DFT results

Within r2SCAN, Cs2TeOF4 (Cmcm) is found to have a nearest neighbours (Te–O) of 1.80 Å, a nearest neighbours (Te–F) of 2.08 Å and a nearest neighbours (Cs–F) of 2.94 Å.
Na1 S4 Sr1 V1 (No. 11) was studied in r2SCAN, where its nearest neighbours (V–S) equals 2.11 Å, its nearest neighbours (Na–S) equals 2.89 Å and its nearest neighbours (Sr–S) equals 3.00 Å.
Cl2 S4 Sb1 Tl5 (No. 38) was studied in r²SCAN+rVV10, where its nearest neighbours (Sb–S) equals 2.34 Å, its nearest neighbours (Tl–S) equals 2.96 Å and its nearest neighbours (Tl–Cl) equals 3.01 Å.
FrCmS2 (No. 166) was studied in r²SCAN+rVV10, where its nearest neighbours (Cm–S) equals 2.83 Å and its nearest neighbours (Fr–S) equals 3.55 Å.
SrAgZn2Ge (Imm2) was studied in r2SCAN, where its nearest neighbours (Zn–Ge) equals 2.50 Å, its nearest neighbours (Ag–Zn) equals 2.61 Å and its nearest neighbours (Sr–Ge) equals 3.35 Å.
Within r2SCAN, Au1 Yb1 Zn1 (No. 62) is found to have a nearest neighbours (Au–Zn) of 2.63 Å and a nearest neighbours (Yb–Au) of 3.01 Å.
Within r2SCAN, Ti8GaSb2 (C2/m) is found to have a nearest neighbours (Ti–Ti) of 2.72 Å, a nearest neighbours (Ti–Ga) of 2.79 Å and a nearest neighbours (Ti–Sb) of 2.82 Å.
Cs2SnAs2Te6 (P-3) was studied in r²SCAN+rVV10, where its nearest neighbours (As–Te) equals 2.61 Å, its nearest neighbours (Sn–Te) equals 2.94 Å and its nearest neighbours (Cs–As) equals 3.73 Å.
Within r²SCAN+rVV10, Br6 Ir1 Pd1 (No. 12) is found to have a nearest neighbours (Ir–Br) of 2.45 Å and a nearest neighbours (Pd–Br) of 2.45 Å.
Within r²SCAN+U+rVV10, C10H14MnO12 (No. 15) is found to have a nearest neighbours (H–O) of 0.97 Å, a nearest neighbours (H–C) of 1.08 Å, a nearest neighbours (C–O) of 1.23 Å and a nearest neighbours (Mn–O) of 2.15 Å.
Within r2SCAN, Bi1 Co5 La12 (No. 71) is found to have a nearest neighbours (Co–Co) of 2.33 Å, a nearest neighbours (La–Co) of 2.65 Å and a nearest neighbours (La–Bi) of 3.65 Å.
Cl6 Cu2 Sn1 (No. 148) was studied in r²SCAN+rVV10, where its nearest neighbours (Cu–Cl) equals 2.22 Å and its nearest neighbours (Sn–Cl) equals 2.48 Å.
Within r²SCAN+rVV10, Rb2 S4 Ti1 V1 (No. 70) is found to have a nearest neighbours (Ti–S) of 2.30 Å, a nearest neighbours (V–S) of 2.30 Å and a nearest neighbours (Rb–S) of 3.48 Å.
Within r2SCAN, Co2 N1 Ni1 Pd1 (No. 123) is found to have a nearest neighbours (Co–N) of 1.89 Å, a nearest neighbours (Ni–N) of 1.91 Å and a nearest neighbours (Ni–Pd) of 2.67 Å.
Within r2SCAN, Ti3Zn4 (R-3) is found to have a nearest neighbours (Ti–Zn) of 2.65 Å and a nearest neighbours (Zn–Zn) of 2.66 Å.
PdSiSe3 (C2/m) was studied in r²SCAN+rVV10, where its nearest neighbours (Si–Se) equals 2.28 Å and its nearest neighbours (Pd–Se) equals 2.45 Å.
Within r2SCAN, Co1 V1 Zr1 (No. 74) is found to have a nearest neighbours (V–V) of 2.45 Å, a nearest neighbours (V–Co) of 2.51 Å and a nearest neighbours (Zr–Co) of 2.91 Å.
Ca2 Ge3 Ir4 Ta1 (No. 115) was studied in r2SCAN, where its nearest neighbours (Ir–Ge) equals 2.47 Å, its nearest neighbours (Ta–Ir) equals 2.55 Å and its nearest neighbours (Ca–Ge) equals 3.15 Å.
Within r2SCAN, Mn1 Si1 Y1 (No. 62) is found to have a nearest neighbours (Mn–Si) of 2.55 Å and a nearest neighbours (Y–Si) of 2.98 Å.
Cl2 Cs2 Cu1 F4 (No. 139) was studied in r2SCAN, where its nearest neighbours (Cu–F) equals 1.86 Å, its nearest neighbours (Cl–Cl) equals 2.07 Å and its nearest neighbours (Cs–F) equals 3.18 Å.
Within r2SCAN, In1 Ru1 Sn2 (No. 63) is found to have a nearest neighbours (Ru–Sn) of 2.76 Å and a nearest neighbours (Ru–In) of 2.79 Å.
Within r2SCAN, HfPt6Cu (P4/mmm) is found to have a nearest neighbours (Pt–Cu) of 2.75 Å, a nearest neighbours (Pt–Pt) of 2.75 Å and a nearest neighbours (Hf–Pt) of 2.79 Å.
La2 Pd12 Sb7 (No. 147) was studied in r2SCAN, where its nearest neighbours (Pd–Sb) equals 2.62 Å and its nearest neighbours (La–Sb) equals 3.37 Å.
Within r²SCAN+rVV10, Ga1 P1 Te2 Y4 (No. 10) is found to have a nearest neighbours (Y–P) of 2.84 Å, a nearest neighbours (Y–Ga) of 2.86 Å and a nearest neighbours (Y–Te) of 3.09 Å.